Computed values

| Crystal | Symmetry | Theory | Result |
|---|---|---|---|
| InRuGa | Cmcm | PET-OMat-S (machine-learned potential) | cell volume V (12 atoms) 206.2 Å³; volume per atom 17.18 Å³ |
| V4Mo3Ir | P4/mmm, No. 123 | PBEsol | cell volume V 111.5 Å³; number of formula units Z 1 |
| Fe | I4/mmm, No. 139 | PBEsol | cell volume V 20.65 Å³; number of atoms in the cell 2 |
| CuZnV2O6 | C2, No. 5 | r2SCAN+U | cell volume V (Z = 8) 871.2 Å³ |
| Eu2MgWO6 | I4/m, No. 87 | r²SCAN | cell volume V 243.4 Å³; number of formula units Z 2 |
| CaBiI | Cmcm | r2SCAN+rVV10 | cell volume V 437.6 Å³; number of atoms in the cell 12; volume per atom 36.47 Å³ |
| Heusler FeCo2Ge | - | LDA | cell volume V (16 atoms) 173.6 Å³ |
| Ni3Pd | Pmm2, No. 25 | EAM (force field) | cell volume V (4 atoms) 48.55 Å³ |